Calculated properties

According to r2SCAN+rVV10, RbCaYBr₆ [P3̄1c, #163] has a cell volume (18 atoms) of 670.7 Å³ and a volume per atom of 37.26 Å³. According to r2SCAN+rVV10, ZrTiTe2 [P-6m2] has a cell volume of 90.36 Å³, a number of formula units Z of 1 and a volume per atom of 22.59 Å³. According to r2SCAN+SOC, Ca4N2BrI [R-3m] has a cell volume (hexagonal axes) of 517.4 Å³, a number of formula units Z of 3 and a volume per atom of 21.56 Å³. According to PET-OMAD-S (machine-learned potential), Ba₂AuAs [Fm3̄m, #225] has a cell volume of 486.8 Å³ and a number of formula units Z of 4.